First-principles data

At the MACE-MPA-0 (machine-learned potential) level, Pd6SnTe2 (palladium tin telluride) (I4mm) shows a unit cell volume (Z = 2) of 349.7 Å³ and a volume per atom of 19.43 Å³. According to DFT (r2SCAN), VTaNb2Ge4Sb4 (I4mm) has a unit cell volume (24 atoms) of 448.7 Å³. According to DFT-PBEsol, LuRbTe2 (lutetium rubidium telluride) (I4/mcm) has a unit cell volume (Z = 4) of 591.0 Å³. At the vdW-DF3-opt2 level, LaPdP (lanthanum palladium phosphide) (P6_3/mmc) shows a volume of the conventional unit cell (6 atoms) of 125.2 Å³.